Computed values

We ran PBEsol on tetragonal BaEu4Y4 [I4/mmm] (remark: without LO-TO splitting) and found that its top zone-centre optical mode is 115 1/cm. We ran PBEsol on orthorhombic MoPdSi [Pnma] and found that its bulk modulus is 232 GPa. When zircon-type scandium orthovanadate is calculated with r²SCAN, the average on-site force constant of Sc is 181 N/m, the average on-site force constant of V is 812 N/m and the average on-site force constant of O is 251 N/m. When Z-phase TaCrN is calculated with r²SCAN-L, the V/N is 11 A^3/atom.